DFT results

When Lu substituting for Bi in skippenite (Bi2Se2Te) (R-3m) (25% Lu) is calculated with HSE06+D3, the lattice constant a is 4.195 Å, the lattice constant c is 30.12 Å, the mean distance from the doped site to its 6 nearest neighbours is 2.935 Å and the change in volume per atom is -0.863 %.